According to r²SCAN, Mn4NiPt5 intermetallic (#47) has an average Bader volume of Mn of 10.1 Å3, an average Bader volume of Ni of 10.5 Å3 and an average Bader volume of Pt of 18.5 Å3.
According to r2SCAN+U, K6CuSi2O8 (#2) has an average Bader volume of K of 19.7 Å3, an average Bader volume of Cu of 13.8 Å3, an average Bader volume of Si of 2.9 Å3 and an average Bader volume of O of 18.1 Å3.
According to r²SCAN, yttrium ruthenium antimonide (Y5Ru2Sb) (#140) has an average Bader volume of Y of 18.7 Å3, an average Bader volume of Ru of 32.4 Å3 and an average Bader volume of Sb of 42.9 Å3.
At the r²SCAN level, Hf5ZnIn3 intermetallic (#193) shows an average Bader volume of Hf of 17.7 Å3, an average Bader volume of Zn of 19.4 Å3 and an average Bader volume of In of 26.7 Å3.